| crystal | symmetry | case | functional | remark | result | measured |
|---|---|---|---|---|---|---|
| TiCu8 | I4/mmm | - | PET-OMat-S (machine-learned potential) | - | bulk modulus K 139 GPa | - |
| AgMg4Pd2Pt | R-3m | - | DFT-r2SCAN | - | bulk modulus K 100 GPa | - |
| Al3Gd2N2O10Si2Y | I41/a | - | r2SCAN+U ΔSCF, scaled to measurement | - | est. first 4f-to-5d transition energy of Ce(III) in absorption 1.99 eV | - |
| BCaPdPt2 | P4/mmm | - | DFT-r2SCAN | - | calculated fundamental gap including spin–orbit effects 0.00 eV | - |
| CaIn2O4 (calcium indium oxide) | Fd-3m | electrons | HSE06+SOC | - | Seebeck coefficient at 900 K and a carrier concentration of 1e+18 cm⁻³ -491 uV/K; Seebeck coefficient at 900 K and a carrier concentration of 1e+19 cm⁻³ -295 uV/K; Seebeck coefficient at 900 K and a carrier concentration of 1e+20 cm⁻³ -123 uV/K | - |
| Nb5Si3 (pentaniobium trisilicide) | I4/mcm | - | DFT-r2SCAN | - | intrinsic resistivity at 300 K 25.0 μΩ·cm | resistivity 40 μΩ cm |
| In5Pd2Ti4 | P2/m | - | DFT-r2SCAN | - | cell volume per atom 19.0 Å3/atom | - |
| TaSe2 (tantalum(IV) selenide) | Fmm2 | biaxial ε_∥ = +1%, (010) plane | r2SCAN-L | - | density of states within about 0.2 eV of the Fermi energy 0.833 states/eV per atom; mean magnitude of the group velocity on the Fermi surface 2.494 10⁵ m/s | - |
| Br4I2K2Zr | C2/m | - | r2SCAN+rVV10 shifted to the HSE06 gap | - | n (λ = 589 nm, E at 15° to c) 2.04; refractive index along the b axis at 589 nm 2.05; refractive index for 589 nm light polarised at an angle of 49° to the a-axis 2.17 | - |
| CuF4Pb | C2/m | (010) surface, 11.5 Å thick layer | DFT-PBEsol | - | average nearest-neighbour interatomic distance 1.985 Å; slab thickness d between the centres of the outermost atoms 10.47 Å; minimum interatomic distance 1.862 Å | - |
| La3N6NbY2 | C2/m | - | DFT-r2SCAN | - | wavelength of the reflectance dip 710 nm; reflectivity at the dip wavelength 8 % | - |
| Mg2N6SrZr3 | C2/m | - | DFT-PBEsol | doubtful | total (electronic + ionic) dielectric constant 144.7 | - |
| Ba2BiIrO6 | P-1 | (110) surface, ending in 2 O over BiIr, from the bulk band edges | DFT-r2SCAN | - | surface electron affinity (EA) 4.50 eV | - |
| AgAuF5 | P-1 | - | DFT-r2SCAN | - | calculated energy band gap 0.70 eV | - |
| Au3Bi4La3 | I-43d | Ba on the Au site, defect formation energy minimized over growth conditions | r2SCAN+rVV10 with HSE06 band edges | - | defect formation energy of the +1 charge state for E_F at the valence band edge 4.40 eV; defect formation energy of the 0 charge state for E_F at the valence band edge 5.17 eV | - |
| BiScTe | P4/nmm | - | DFT-PBEsol | - | cell volume per atom 26.4 Å3/atom | - |